Gd5O4(SeO3)2Br3 (C2/m) by r2SCAN → largest spin moment within a sphere 6.87 μB
HfAsSb (P4/nmm) by PET-MAD-S 1.6 (machine-learned potential) → shear modulus (Hill average) 37.00 GPa, Young's modulus (Hill average) 99.36 GPa, elastic constant C11 152.3 GPa, elastic constant C12 101.2 GPa, elastic constant C13 65.10 GPa, elastic constant C33 180.8 GPa